[DFT (PBE)] tetragonal UAsS (P4/nmm): net magnetic moment per formula unit = 2.38 μB
[DFT (r2SCAN)] TiVMn3Fe4Si3 (P3m1): net magnetic moment per formula unit = 2.00 μB
[LDA+U] PrAuAl3 (I4mm) (remark: another spin order may be lower): net magnetic moment per formula unit = 2.38 μB
[DFT (r2SCAN)] orthorhombic TlRh2O4 (Pnma): net magnetic moment per formula unit = 0.00 μB